DFT results

According to PBEsol+DMFT, a neutral vacant Cu site in FePtCu (space group Imm2) (supercell of 27 atoms) has a max. long-lived d moment (PM state) of 2.751 μB and a max. instantaneous d moment of 2.916 μB.
At the PBEsol+DMFT level, ZrNiAuAl (space group P-3m1) shows a max. long-lived d moment (PM state) of 0.060 μB, a max. instantaneous d moment of 1.024 μB and a mass enhancement m*/m of 1.099.
At the PBEsol+DMFT level, a neutral vacant Sc site in ScTi3 (space group P63/mmc) (supercell of 24 atoms) shows a max. long-lived d moment (PM state) of 0.244 μB and a max. instantaneous d moment of 1.712 μB.
According to PBEsol+DMFT, Ag2CdVTe4 (space group I-42m) (under uniaxial strain of -1% in the [001] direction) has a max. long-lived d moment (PM state) of 1.450 μB, a max. instantaneous d moment of 2.250 μB and a mass enhancement m*/m of 2.480.
According to PBEsol+DMFT, K2NiCl4 (space group I4/mmm) has a max. long-lived d moment (PM state) of 1.880 μB and a max. instantaneous d moment of 1.912 μB.
At the PBEsol+DMFT level, Mn3Al5 (space group Cmmm) (+0.75% biaxial strain in the (001) plane) shows a max. long-lived d moment (PM state) of 2.357 μB and a max. instantaneous d moment of 2.819 μB.
At the PBEsol+DMFT level, MnW3Fe2B4 (space group Amm2) shows a max. long-lived d moment (PM state) of 1.403 μB, a max. instantaneous d moment of 2.331 μB and a mass enhancement m*/m of 2.982.
At the PBEsol+DMFT level, WNb2O6 (space group C2) (on the lattice of WTi2O6) shows a max. long-lived d moment (PM state) of 0.276 μB, a max. instantaneous d moment of 1.476 μB and a mass enhancement m*/m of 1.204.
According to PBEsol+DMFT, NbCo4Pt (space group F-43m) (+3% (001) biaxial strain, out-of-plane dimension fixed) has a max. long-lived d moment (PM state) of 0.683 μB, a max. instantaneous d moment of 1.749 μB and a mass enhancement m*/m of 1.964.
According to PBEsol+DMFT, a neutral Y vacancy in Y3Mn3S8 (space group R-3m) (28-atom cell) (remark: not the ground state) has a max. long-lived d moment (PM state) of 4.392 μB and a max. instantaneous d moment of 4.456 μB.
At the PBEsol+DMFT level, FeCo5Pd (space group R3m) shows a max. long-lived d moment (PM state) of 1.617 μB, a max. instantaneous d moment of 2.319 μB and a mass enhancement m*/m of 2.514.
At the PBEsol+DMFT level, niobium digermanide (space group I4/mmm) (same cell size and shape as WGe2) shows a max. long-lived d moment (PM state) of 0.067 μB, a max. instantaneous d moment of 1.723 μB and a mass enhancement m*/m of 1.065.
At the PBEsol+DMFT level, HfV3O6 (space group R-3) shows a max. long-lived d moment (PM state) of 0.000 μB and a max. instantaneous d moment of 1.628 μB.
According to PBEsol+DMFT, TaMo2CN2 (space group Cm) has a max. long-lived d moment (PM state) of 0.099 μB, a max. instantaneous d moment of 1.680 μB and a mass enhancement m*/m of 1.085.
According to PBEsol+DMFT, Y2Rh3Zn (space group R-3m) has a max. long-lived d moment (PM state) of 0.045 μB, a max. instantaneous d moment of 1.174 μB and a mass enhancement m*/m of 1.089.
According to PBEsol+DMFT, Ca2PtFeN (space group P4/mmm) has a max. long-lived d moment (PM state) of 3.049 μB and a max. instantaneous d moment of 3.181 μB.